## Sc₆PtS₂ (scandium platinum sulfide) (P-62m, #189)
LDA results
volume of the conventional unit cell: 160.1 Å³
number of atoms in the cell: 9

## TaCo (Pm-3m)
MACE-MPA-0 (machine-learned potential) results
remark: not the ground state
volume of the conventional unit cell: 28.66 Å³
number of atoms in the cell: 2

## RbAuBr₃ (rubidium gold bromide) (C2/m, #12)
r²SCAN+rVV10 results
volume of the conventional unit cell: 651.2 Å³
number of formula units Z: 4

## ordered In₀.₂Ga₀.₈P (Cm, #8)
r2SCAN results
volume of the conventional unit cell (20 atoms): 424.9 Å³
volume per atom: 21.25 Å³

## Al4GaAs5 (Cm)
r2SCAN results
volume of the conventional unit cell (20 atoms): 456.8 Å³

## ordered GaP₀.₂₅As₀.₂₅Sb₀.₅ (P-4m2, #115)
SCAN+rVV10 results
volume of the conventional unit cell (8 atoms): 198.2 Å³
volume per atom: 24.78 Å³

## Nb-Co-Ni-Al compound NbCoNiAl (F-43m, #216)
SevenNet-l3i5 (machine-learned potential) results
volume of the conventional unit cell (Z = 4): 212.4 Å³

## ordered Ta₀.₅Nb₀.₅Si (R-3m, #166)
PET-MAD-S 1.6 (machine-learned potential) results
volume of the conventional unit cell (hexagonal axes, 12 atoms): 200.7 Å³

## Ba2TeSe (P4/mmm)
MS-PBEl results
volume of the conventional unit cell (4 atoms): 142.5 Å³
volume per atom: 35.63 Å³

## NaLi₃Si₄F₂₀ (I4₁/a, #88)
r2SCAN results
volume of the conventional unit cell: 1250 Å³
number of formula units Z: 4
volume per atom: 11.16 Å³

## Ta3Fe8Ga (P3m1)
r2SCAN results
volume of the conventional unit cell: 158.4 Å³
number of atoms in the cell: 12

## SnPbFeTaO₆ (F-43m, #216)
MACE-MPA-0 (machine-learned potential) results
remark: not the ground state
volume of the conventional unit cell (40 atoms): 527.3 Å³

## InN (indium nitride) (Pnma, #62)
r2SCAN results
volume of the conventional unit cell: 267.0 Å³
number of atoms in the cell: 16

## NiBe8B (R3m)
r2SCAN results
volume of the conventional unit cell (hexagonal axes, Z = 3): 235.8 Å³

## GaAlNAs (Pmm2)
MACE-MPA-0 (machine-learned potential) results
remark: doubtful: it relaxed to a cell whose proportions differ from the given one's by over 8%
volume of the conventional unit cell (Z = 1): 64.93 Å³
volume per atom: 16.23 Å³

## BiPtSbO₆ (P-31c, #163)
r²SCAN+rVV10 results
volume of the conventional unit cell: 237.8 Å³
number of atoms in the cell: 18

## LiMgFeCr2VO8 (P-1)
r2SCAN results
volume of the conventional unit cell (Z = 2): 284.2 Å³

## wurtzite-derived ZnSiN₂
LDA results
volume of the conventional unit cell: 160.9 Å³
number of atoms in the cell: 16

## γ-CuI (F-43m, #216)
MS2 results
volume of the conventional unit cell: 214.7 Å³
number of formula units Z: 4
volume per atom: 26.84 Å³

## Ac₂Zr₃O₉ (actinium zirconium oxide) (P2/c, #13)
r2SCAN results
volume of the conventional unit cell (56 atoms): 845.6 Å³

## Ta-Ni compound TaNi₅ (F-43m, #216)
SevenNet-0 (machine-learned potential) results
volume of the conventional unit cell (24 atoms): 284.9 Å³
volume per atom: 11.87 Å³

## Cr₃O₄ (chromium oxide) (I4₁/amd, #141)
r²SCAN+U results
volume of the conventional unit cell (28 atoms): 291.2 Å³

## HgZn₃Se₂Te₂ (Pm, #6)
AM05 results
volume of the conventional unit cell: 220.9 Å³
number of formula units Z: 1
volume per atom: 27.61 Å³

## Ti-W-Al compound TiWAl₆ (P4/mmm, #123)
PET-OMat-S (machine-learned potential) results
volume of the conventional unit cell (Z = 1): 123.4 Å³